MgZn2N2 (space group P-3m1, #164); r²SCAN; mean static relative permittivity ε_s 29.3; average polar phonon energy 61 meV; mean phonon frequency 37 meV
Ca2Ag4Zn3In (space group P-4m2); r²SCAN; Re(ε) at 633 nm -19; imaginary permittivity ε″ at 633 nm 8.1
Li3ErY2Te6 (space group C2/m, #12); r2SCAN+rVV10 shifted to the HSE06 gap; refractive index at 589 nm normal to the ab plane 2.94; refractive index at 589 nm for light polarized along b 3.18; real part of the refractive index for E ∥ a at 589 nm 3.18
Sr3Cu2Fe2O5S2 (space group I4/mmm); r²SCAN; 3d orbital population per Cu atom (occupied states) 9.8; copper 3d band centre (filled states only, valence band top at zero) -2.03 eV; 3d orbital population per Fe atom (occupied states) 5.9; iron 3d band centre (filled states only, valence band top at zero) -4.98 eV; 2p orbital population per O atom (occupied states) 5.2; oxygen 2p band centre (filled states only, valence band top at zero) -4.03 eV
CuScTiS4 (space group Imma, #74); r²SCAN; ΔH_f -1.5 eV atom⁻¹
amorphous B55C33N12 at 3.109 g/cm³; r2SCAN+rVV10 (remark: a learned potential made the glass; the glass is under strong stress; this method failed its lab check; its conductivities tend to be low); thermal conductivity (Allen-Feldman, 300 K) 2.15 W/mK; thermal diffusivity α at 300 K 0.822 mm²/s
V2Mo (space group I4/mmm, #139), (110) surface plane, 10.6 Å film; DFT-LDA; density of states N(E) averaged over approximately E_F ± 0.2 eV 1.077 states/eV per atom
CuV4S8 (space group F-43m); r²SCAN; imaginary part of the interband dielectric function at 0.5 eV 7.4; imaginary part of the interband dielectric function at 0.75 eV 15; imaginary part of the interband dielectric function at 1 eV 7.6; imaginary part of the interband dielectric function at 1.25 eV 15; imaginary part of the interband dielectric function at 1.5 eV 12; imaginary part of the interband dielectric function at 2 eV 11
Na2PdC2 (space group P-3m1, #164), at 300 K; r²SCAN; cubic-to-harmonic force ratio in percent at classical thermal displacements 19
ScAgAuZn (space group F-43m, #216); r²SCAN; perceptual lightness L* 75; CIE a* 7; CIELAB b* 15; CIELAB chroma C* 17
BaFe4O7 (space group P63/m, #176); vdW-DF (remark: not the ground state); density of states N(E) averaged over approximately E_F ± 0.4 eV 0.844 states/eV per atom; spin polarization near the Fermi level -24.75 %; maximum spin magnetic moment on a single atom 3.616 μB
orthorhombic perovskite NaZnF3, at 300 K; r²SCAN; frequency below which phonons contribute 50% of κ_L in 100 nm grains 69 1/cm; frequency below which phonons contribute 90% of κ_L in 100 nm grains 330 1/cm
Sr4PtAg (space group P4/mmm, #123); r²SCAN; PDOS(E_F) of strontium 4d orbitals per eV per atom of Sr 0.57; PDOS(E_F) of platinum 5d orbitals per eV per atom of Pt 0.063; PDOS(E_F) of silver 4d orbitals per eV per atom of Ag 0.018
MgSnSe2 (space group P-3m1, #164); vdW-DF-cx; ΔH_f -0.9 eV atom⁻¹
niahite (NH4MnPO4·H2O); HSE; ion-clamped dielectric constant 2.56; index of refraction (n) 1.60; birefringence Δn 0.041; below-bandgap Fresnel reflectance 0.053; electronic polarizability volume 9.91 Å³ per formula unit
Cu2CrS4 (space group P-42m, #111), at 600 K; r2SCAN+rVV10; frequency below which phonons contribute 50% of κ_L in 100 nm grains 64 1/cm; frequency below which phonons contribute 90% of κ_L in 100 nm grains 153 1/cm
P21/c BaO2H2(001) on Fd-3m Si(111); r2SCAN+rVV10; minimum distance across the interface d_min 1.67 Å
Y2Zn6Ge3 (space group P-62m); r²SCAN; elastic tensor component C11 165 GPa; elastic tensor component C12 56.2 GPa; elastic tensor component C13 48.5 GPa; elastic tensor component C33 164 GPa; elastic tensor component C44 55.1 GPa
Fe3AlSi2 (space group P4/mmm, #123); MACE-MPA-0 (machine-learned potential); min. optical phonon freq. at Γ (imag. as negative) 158.4 1/cm
amorphous Si73Ta14Al13 oxynitride with 27% N; HSE (remark: a learned potential made the glass); calculated E_gap (incl. tail states) 3.688 eV
Al (space group P63/mmc, #194); r²SCAN; mass per unit volume 2.81 g cm⁻³; ΔE vs. competing phases 3 meV/atom; crystal binding energy relative to isolated atoms 3.59 eV atom⁻¹; density of states at the Fermi level 0.35 per eV per atom [experiment: Al (fcc, Fm-3m): cohesive energy = 324 kJ/mol (0 K); Al (phase not stated): density = 2.7 g/cm³ (293 K, cubic)]
NaInSeS (space group I212121, #24); HSE; calculated band-gap energy 2.7 eV
Ta2O5 (space group Cmcm, #63); r²SCAN; 5d orbital population per Ta atom (occupied states) 2.3; tantalum 5d band centre (filled states only, valence band top at zero) -3.62 eV; 2p orbital population per O atom (occupied states) 4.8; oxygen 2p band centre (filled states only, valence band top at zero) -2.35 eV
chalcopyrite ZnGeAs2, (110) surface plane; r²SCAN; surface ionization potential 5.2 eV
Sr2Pd4InGa3 (space group P-4m2, #115); r²SCAN; reflectivity at 450 nm 56 %; reflectivity at 550 nm 71 %; reflectivity at 633 nm 74 %; reflectivity at 650 nm 75 %
LiBa2RuO6 (space group Fm-3m, #225); SOGGA (remark: without LO-TO splitting); highest optical phonon frequency at Γ 718 1/cm
TiVO3 (space group R-3, #148), N at the O position, 1 in 24; GGA-PBEsol (remark: doubtful); net spin magnetisation per cell 0.140 μB; maximum spin magnetic moment on a single atom 1.493 μB
W2NiIr (space group Pmmm); r²SCAN; imaginary part of the interband dielectric function at 0.5 eV 85; imaginary part of the interband dielectric function at 0.75 eV 55; imaginary part of the interband dielectric function at 1 eV 38; imaginary part of the interband dielectric function at 1.25 eV 42; imaginary part of the interband dielectric function at 1.5 eV 37; imaginary part of the interband dielectric function at 2 eV 34
Ag2BiZnF8 (space group P2/m, #10); r²SCAN; fully spin-polarised energy range at the top of the valence band 0.43 eV; spin splitting between the conduction band edges 3.17 eV
Nb2WB6 (space group R-3m, #166); DFT-LDA; density of states N(E) averaged over approximately E_F ± 0.4 eV 0.390 states/eV per atom
MgCoCm2O6 (space group P21/c, #14); r2SCAN+U; calculated band-gap energy 1.2 eV
a-Zr0.54Si0.35Hf0.11O2; r²SCAN (remark: a learned potential made the glass); static k value 14.9